* NbVCrMn intermetallic (No. 216): r2SCAN meta-GGA cell volume V (Z = 4) 219.2 Å³
* Hf2ZrTiO8 (I-42m): r2SCAN meta-GGA unit cell volume 263.0 Å³, number of atoms in the cell 24
* ordered HgS₀.₅Te₀.₅ (No. 160): Stillinger-Weber (force field) conventional cell volume (hexagonal axes) 348.2 Å³, number of atoms in the cell 12, volume per atom 29.01 Å³
* C11b FeAl₂: PET-OMat-S (machine-learned potential) conventional cell volume (Z = 2) 76.53 Å³, volume per atom 12.75 Å³
* hafnium scandium nitride HfScN₂ (No. 123): DFT (PBEsol) unit cell volume (4 atoms) 44.84 Å³
* GdAgMg14Se16 (Fmm2): r2SCAN meta-GGA volume of the unit cell 2700 Å³, number of atoms in the cell 128
* zirconium titanium platinum silicide ZrTi₂Pt₃Si₃ (No. 156): DFT (PBEsol) volume of the unit cell (Z = 1) 155.3 Å³
* Ag4SnSb (P4/mmm): PET-OMAD-S (machine-learned potential) unit-cell volume (6 atoms) 117.1 Å³